According to r2SCAN, ScHfN2 (space group P4/mmm) has a VLT (10 nm film) of 89 %, a hyperbolic bandwidth of 0.00 eV and a mean imaginary dielectric constant ε₂ due to interband transitions at wavelengths of 800 to 2500 nm of 0.90.
According to r²SCAN+rVV10, Hf₂NaTe₄ (space group P2/m) has a VLT (10 nm film) of 62 %, a hyperbolic bandwidth of 0.56 eV and a mean imaginary dielectric constant ε₂ due to interband transitions at wavelengths of 800 to 2500 nm of 3.4.
According to r²SCAN+rVV10, Hg₂KF₆ (space group C2/m) has a VLT (10 nm film) of 96 %, a hyperbolic bandwidth of 1.69 eV and a mean imaginary dielectric constant ε₂ due to interband transitions at wavelengths of 800 to 2500 nm of 0.01.
According to r2SCAN, BiAg₄Sr (space group F4̄3m) has a VLT (10 nm film) of 19 % and a mean imaginary dielectric constant ε₂ due to interband transitions at wavelengths of 800 to 2500 nm of 19.
According to r²SCAN+rVV10, Hf₃SbS₈ (space group R3̄m) has a VLT (10 nm film) of 53 %, a hyperbolic bandwidth of 0.39 eV and a mean imaginary dielectric constant ε₂ due to interband transitions at wavelengths of 800 to 2500 nm of 0.52.
According to r2SCAN, GaCu₂Ca (space group P6₃/mmc) has a VLT (10 nm film) of 51 %, a hyperbolic bandwidth of 0.07 eV and a mean imaginary dielectric constant ε₂ due to interband transitions at wavelengths of 800 to 2500 nm of 10.
At the r²SCAN+rVV10 level, CuIrBa₂N (space group P4/mmm) shows a VLT (10 nm film) of 38 %, a hyperbolic bandwidth of 0.00 eV and a mean imaginary dielectric constant ε₂ due to interband transitions at wavelengths of 800 to 2500 nm of 9.2.
At the r2SCAN level, Y₄LaSe₅ (space group C2/m) shows a VLT (10 nm film) of 75 %, a hyperbolic bandwidth of 0.00 eV and a mean imaginary dielectric constant ε₂ due to interband transitions at wavelengths of 800 to 2500 nm of 7.2.